DFT results

Calculations on rhombohedral CdNa4Sb2 (space group R-3m) with r²SCAN+rVV10 yield a frequency of the lowest Γ-point optical mode of 19 1/cm and a top of the phonon spectrum at Γ with the LO–TO correction applied of 234 1/cm. Calculations on Bi2UO6 (space group P-3m1) with r²SCAN+rVV10 yield a frequency of the lowest Γ-point optical mode of 65 1/cm, a top of the phonon spectrum at Γ with the LO–TO correction applied of 704 1/cm and an average frequency ω_avg of the polar lattice vibrations of 115 1/cm. With r²SCAN+rVV10, we obtain for Na5PS4Cl2 (space group Amm2) a frequency of the lowest Γ-point optical mode of 72 1/cm, a top of the phonon spectrum at Γ with the LO–TO correction applied of 570 1/cm and an average frequency ω_avg of the polar lattice vibrations of 140 1/cm. With r²SCAN+rVV10, we obtain for triclinic Na3Ge2Cl7 (space group P1) a frequency of the lowest Γ-point optical mode of 50 1/cm, a top of the phonon spectrum at Γ with the LO–TO correction applied of 297 1/cm and an average frequency ω_avg of the polar lattice vibrations of 96 1/cm. With r²SCAN+rVV10, we obtain for Er3CuSiS7 (space group P63) a frequency of the lowest Γ-point optical mode of 48 1/cm, a top of the phonon spectrum at Γ with the LO–TO correction applied of 579 1/cm and an average frequency ω_avg of the polar lattice vibrations of 131 1/cm. With r²SCAN+rVV10, we obtain for monoclinic KAsP2S6 (space group P21) a frequency of the lowest Γ-point optical mode of 50 1/cm, a top of the phonon spectrum at Γ with the LO–TO correction applied of 689 1/cm and an average frequency ω_avg of the polar lattice vibrations of 96 1/cm. With r²SCAN+rVV10, we obtain for orthorhombic LiBF4 (space group Cmcm) a frequency of the lowest Γ-point optical mode of 113 1/cm and a top of the phonon spectrum at Γ with the LO–TO correction applied of 1216 1/cm. With r²SCAN+rVV10, we obtain for orthorhombic HfCuTlS3 (space group Cmcm) a frequency of the lowest Γ-point optical mode of 33 1/cm and a top of the phonon spectrum at Γ with the LO–TO correction applied of 353 1/cm. Calculations on trigonal Pb2SeI2 (space group P-3m1) with r²SCAN+rVV10 yield a frequency of the lowest Γ-point optical mode of 39 1/cm, a top of the phonon spectrum at Γ with the LO–TO correction applied of 150 1/cm and an average frequency ω_avg of the polar lattice vibrations of 54 1/cm. With r²SCAN+rVV10, we obtain for monoclinic Rb2TeSe4 (space group C2/m) a frequency of the lowest Γ-point optical mode of 41 1/cm and a top of the phonon spectrum at Γ with the LO–TO correction applied of 256 1/cm. With r²SCAN+rVV10, we obtain for MgAl2Se4 (space group Fd-3m) a frequency of the lowest Γ-point optical mode of 90 1/cm and a top of the phonon spectrum at Γ with the LO–TO correction applied of 383 1/cm. Calculations on stannite-type ZnCu2SiTe4 with r²SCAN+rVV10 yield a frequency of the lowest Γ-point optical mode of 55 1/cm and a top of the phonon spectrum at Γ with the LO–TO correction applied of 358 1/cm.